{"compound": "BaGe₇P₁₂", "space_group": "R-3, #148", "method": "r2SCAN", "valence band edge slope dE_v/dT at 300 K with fixed lattice parameters [meV/K]": 0.10, "shift of the valence band top due to zero-point vibrations in a fixed cell [meV]": 22, "fixed-lattice ΔE_VBM(300 K) [meV]": 40}